LaPb3 (Pm-3m) / DFT (PBEsol) / unit-cell volume: 116.3 Å³ / number of formula units Z: 1
WRe2Al (Fm-3m) / DFT (r2SCAN) / volume of the unit cell (16 atoms): 236.0 Å³
2H-ZnS / CHGNet 0.3.0 (machine-learned potential) / unit cell volume (4 atoms): 81.13 Å³
HfPtSi (F-43m) / PET-OMat-S+D3(BJ) (machine-learned potential) / volume of the conventional unit cell: 220.3 Å³ / number of formula units Z: 4